With r²SCAN+rVV10, we obtain for Cs2TlCaCl5 in P4/mmm, #123 an average Bader volume of Cs of 38.5 Å^3, an average Bader volume of Tl of 39.2 Å^3, an average Bader volume of Ca of 12.2 Å^3 and an average Bader volume of Cl of 35.8 Å^3.
Calculations on Cu2NiGeSe4 in C2, #5 with r2SCAN yield an average Bader volume of Cu of 14.8 Å^3, an average Bader volume of Ni of 14.5 Å^3, an average Bader volume of Ge of 16.5 Å^3 and an average Bader volume of Se of 26.9 Å^3.
With r2SCAN, we obtain for CaPd2As2 in I4/mmm an average Bader volume of Ca of 14.1 Å^3, an average Bader volume of Pd of 19.4 Å^3 and an average Bader volume of As of 20.9 Å^3.
Calculations on SrO2 in C2/c, #15 with r2SCAN yield an average Bader volume of Sr of 16.5 Å^3 and an average Bader volume of O of 14.2 Å^3.
With r2SCAN, we obtain for Mn2Pu3N6 in I4/mmm, #139 an average Bader volume of Mn of 7.9 Å^3, an average Bader volume of Pu of 16.4 Å^3 and an average Bader volume of N of 11.3 Å^3.
Calculations on MnAuTe4 in P2/m, #10 with r²SCAN+rVV10 yield an average Bader volume of Mn of 13.3 Å^3, an average Bader volume of Au of 23.8 Å^3 and an average Bader volume of Te of 32.2 Å^3.
Calculations on Li3ScPu2Te6 in C2/m, #12 with r²SCAN+rVV10 yield an average Bader volume of Li of 4.3 Å^3, an average Bader volume of Sc of 12.1 Å^3, an average Bader volume of Pu of 22.8 Å^3 and an average Bader volume of Te of 45.0 Å^3.
With r2SCAN, we obtain for YNbFe2 in P4/mmm an average Bader volume of Y of 16.7 Å^3, an average Bader volume of Nb of 16.1 Å^3 and an average Bader volume of Fe of 19.5 Å^3.
With r2SCAN, we obtain for Cs2Ga3(As3O10)(AsO4)2 in C2/c, #15 an average Bader volume of Cs of 37.0 Å^3, an average Bader volume of Ga of 7.6 Å^3, an average Bader volume of As of 7.8 Å^3 and an average Bader volume of O of 16.2 Å^3.
Calculations on Na3MnSn3Se8 in R-3m, #166 with r²SCAN+rVV10 yield an average Bader volume of Na of 9.7 Å^3, an average Bader volume of Mn of 12.1 Å^3, an average Bader volume of Sn of 17.7 Å^3 and an average Bader volume of Se of 34.6 Å^3.
Calculations on NaBi5Nb4O18 in Cm with r2SCAN yield an average Bader volume of Na of 8.0 Å^3, an average Bader volume of Bi of 18.5 Å^3, an average Bader volume of Nb of 9.2 Å^3 and an average Bader volume of O of 13.5 Å^3.
Calculations on HfGeTe4 in Cmc21 with r²SCAN+rVV10 yield an average Bader volume of Hf of 14.6 Å^3, an average Bader volume of Ge of 19.7 Å^3 and an average Bader volume of Te of 35.9 Å^3.
Calculations on ZrRh2Zn in P4/mmm, #123 with r2SCAN yield an average Bader volume of Zr of 12.1 Å^3, an average Bader volume of Rh of 18.2 Å^3 and an average Bader volume of Zn of 12.3 Å^3.
Calculations on Mg17IrZn11 in Cm, #8 with r2SCAN yield an average Bader volume of Mg of 7.6 Å^3, an average Bader volume of Ir of 44.5 Å^3 and an average Bader volume of Zn of 31.6 Å^3.
Calculations on Hf2Mo3B4 in Pnma, #62 with r2SCAN yield an average Bader volume of Hf of 12.3 Å^3, an average Bader volume of Mo of 13.7 Å^3 and an average Bader volume of B of 10.6 Å^3.
With r2SCAN, we obtain for Mg2RhSn in P63/mmc, #194 an average Bader volume of Mg of 6.9 Å^3, an average Bader volume of Rh of 35.0 Å^3 and an average Bader volume of Sn of 28.0 Å^3.
Calculations on CsGaUI6 in P-31c with r²SCAN+U yield an average Bader volume of Cs of 42.6 Å^3, an average Bader volume of Ga of 24.4 Å^3, an average Bader volume of U of 22.1 Å^3 and an average Bader volume of I of 55.2 Å^3.
Calculations on LuScO3 in P63/mmc, #194 with r2SCAN yield an average Bader volume of Lu of 12.0 Å^3, an average Bader volume of Sc of 9.0 Å^3 and an average Bader volume of O of 14.8 Å^3.
Calculations on Ce2Ac2O7 in Fd-3m with r2SCAN yield an average Bader volume of Ce of 16.3 Å^3, an average Bader volume of Ac of 21.8 Å^3 and an average Bader volume of O of 15.5 Å^3.
Calculations on MgTiPd2Cu2Al2 in P-4m2, #115 with r2SCAN yield an average Bader volume of Mg of 5.3 Å^3, an average Bader volume of Ti of 9.7 Å^3, an average Bader volume of Pd of 23.6 Å^3, an average Bader volume of Cu of 16.9 Å^3 and an average Bader volume of Al of 9.5 Å^3.
With r2SCAN, we obtain for Y2ZrN3 in I4/mmm, #139 an average Bader volume of Y of 12.7 Å^3, an average Bader volume of Zr of 12.2 Å^3 and an average Bader volume of N of 14.8 Å^3.
With r2SCAN, we obtain for Ti2VIr in P42/mmc, #131 an average Bader volume of Ti of 10.7 Å^3, an average Bader volume of V of 12.0 Å^3 and an average Bader volume of Ir of 25.9 Å^3.
With r2SCAN, we obtain for V15MoFe4 in P4/mmm, #123 an average Bader volume of V of 11.8 Å^3, an average Bader volume of Mo of 18.5 Å^3 and an average Bader volume of Fe of 15.5 Å^3.
With r²SCAN+rVV10, we obtain for SrCaN in R3m an average Bader volume of Sr of 27.8 Å^3, an average Bader volume of Ca of 28.9 Å^3 and an average Bader volume of N of 22.3 Å^3.